Task: estimate the r²SCAN+rVV10 result for KLiNpSe3 in P21/m.
Answer: net magnetic moment 0.00 μB/atom

Task: estimate the r2SCAN result for Sc2Ti3Ge4 in Pnma.
Answer: net magnetic moment 0.23 μB/atom

Task: estimate the r²SCAN+U result for LiMnP4O12 in P1.
Answer: net magnetic moment 0.00 μB/atom

Task: estimate the r2SCAN result for Zn2SnSiP4 in I-4.
Answer: net magnetic moment 0.00 μB/atom

Task: estimate the r²SCAN+rVV10 result for Sc2SbTe5 in C2/m.
Answer: net magnetic moment 0.00 μB/atom

Q: What does r2SCAN give for GaAlAsP in R3m?
A: The net magnetic moment is 0.00 μB/atom.

Q: What does r²SCAN+U give for K4CePu3O12 in C2/m?
A: The net magnetic moment is 0.00 μB/atom.

Task: estimate the r2SCAN result for SrCu3O4 in Cmmm (-1% uniaxial deformation along [010]).
Answer: net magnetic moment 0.12 μB/atom

Task: estimate the r2SCAN result for NaCa2Ta2NbN6 in C2/m.
Answer: net magnetic moment 0.00 μB/atom

Q: What does r²SCAN+U give for CrWO4 in Cmmm?
A: The net magnetic moment is 0.67 μB/atom.

Task: estimate the r2SCAN result for SrTa2Si4O14 in P21.
Answer: net magnetic moment 0.00 μB/atom

Task: estimate the r2SCAN result for FeIr2Pd in R-3m.
Answer: net magnetic moment 0.72 μB/atom

Q: What does HSEsol give for K8Ag8Bi7GaCl40 in P-1?
A: The net magnetic moment is 0.00 μB/atom.

Task: estimate the BLYP+U result for Mn3ZnS2Te2 in Pm (under +3.6% shear between [001] and [010]).
Answer: net magnetic moment 0.00 μB/atom

Q: What does r²SCAN+U give for Sr2NiReO6 in I4/m?
A: The net magnetic moment is 0.30 μB/atom.

Q: What does r2SCAN give for In3GaP4 in I-42m?
A: The net magnetic moment is 0.00 μB/atom.